- V14PdIr in Pm-3m: MACE-MPA-0 (machine-learned potential) bulk modulus B0 196 GPa
- α-SnO in P4/nmm: rev-vdW-DF2 lattice constant a 3.844 Å, c lattice constant 4.870 Å; vs lab value: a = 3.802, c = 4.836 Å (tetragonal)